* Ag<sub>2</sub>BeGeSe<sub>4</sub> in #82, vacant germanium site: r2SCAN with HSE06 band edges (remark: further charges may be stable) zero-phonon energy for electron capture at a centre of charge +1 1.16 eV, reorganisation energy λ for electron capture by a centre of charge +1 0.35 eV, mean phonon energy ħω for electron capture at q = +1 25 meV, classical electron capture barrier for charge state +1 0.46 eV, PL peak position for radiative electron capture by the +1 charge state 0.81 eV, 300 K emission peak width (FWHM) for capture of a CBM electron by the +1 charge state 0.33 eV